DFT results

When Rb2WI2Br4 (#139) is calculated with r2SCAN+U+rVV10, the magnetic moment is 0.00 μB/formula unit.
We ran DFT-r2SCAN on RbLiTe (rubidium lithium telluride) (#194) and found that its magnetic moment is 0.00 μB/formula unit.
When Nd2O2S (neodymium oxysulphide) (#164) is calculated with r2SCAN-L (remark: other calculations of this phase find no net moment), the magnetic moment is 6.0 μB/formula unit.
When CsCuScS3 (cesium copper scandium sulfide) (#63) is calculated with r2SCAN+rVV10 (remark: the magnetic order is undecided), the total spin moment is 0.00 μB/formula unit.
We ran DFT-r2SCAN on half-Heusler YAuSn (F-43m) and found that its magnetic moment per formula unit is 0.00 μB.
When NbMn2C2 (R-3m) is calculated with DFT-r2SCAN, the total magnetic moment per formula unit is 4.8 μB.
We ran r2SCAN+U on Na2NiOsO6 (sodium nickel osmium oxide) (#14) and found that its magnetic moment per formula unit is 0.00 μB.
When PdCoB (Fmmm) is calculated with DFT-PBE (remark: another spin order may be lower), the magnetic moment is 1.05 μB per formula unit.
When RbCu2H3Se2O10 (C2/m) is calculated with r2SCAN+U, the total magnetic moment is 2.00 μB per formula unit.
When V4Fe5Zn intermetallic (#123) is calculated with DFT-r2SCAN, the magnetic moment is 0.00 μB per formula unit.
When CsCuO2 (Cmcm) is calculated with r2SCAN+rVV10, the total magnetic moment is 0.00 μB/formula unit.
We ran DFT-r2SCAN on Y3GeC (#221) and found that its magnetic moment is 0.00 μB/formula unit.
When PbF4 (I4/mmm) is calculated with DFT-r2SCAN, the magnetic moment is 0.00 μB/formula unit.
When YSc3 intermetallic (#59) is calculated with DFT-r2SCAN, the net moment m per formula unit is 2.75 Bohr magnetons.
We ran DFT-PBE on Ta2V3B10 (tantalum vanadium boride) (#191) and found that its magnetic moment per formula unit is 0.00 μB.
We ran r2SCAN+rVV10 on AgTe2I (#5) and found that its net moment is 0.00 μB/formula unit.